Calculated properties

Task: estimate the r2SCAN result for monoclinic Na2LiCa6N3Se3 (C2/m) (-1.5% (100) biaxial strain).
Answer: longest Na–X distance (X = first-shell neighbor) 2.319 Å and lattice strain perpendicular to the (100) planes 0.823 %